First-principles data

trigonal Ti3VGa2N2 (P3m1) by DFT-r2SCAN => Ti 3d partial density of states at the Fermi level per eV per Ti atom 0.66, V 3d partial density of states at the Fermi level per eV per V atom 0.59, Ga 4s partial density of states at the Fermi level per eV per Ga atom 0.008, Ga 4p partial density of states at the Fermi level per eV per Ga atom 0.13, N 2p partial density of states at the Fermi level per eV per N atom 0.044
rhombohedral GdB3O6 (R-3c) by HSE06, on the structure from r²SCAN => ε_inf 2.61
RbMg(CO3)F (P-62m), (0001) surface, ending in MgCO3 over RbF, from the bulk band edges by DFT-r2SCAN => surface ionization potential (IP) 6.27 eV
cubic HfNiCuIn (F-43m) by MS1 => DOS within ~0.2 eV of EF 0.402 states/eV per atom, average vF 4.669 10⁵ m/s